DFT results

r²SCAN predicts that Y2Sc2CBi2 (space group I4/mmm) has a unit cell volume of 330.0 Å³, a number of atoms in the cell of 14 and a volume per atom of 23.57 Å³.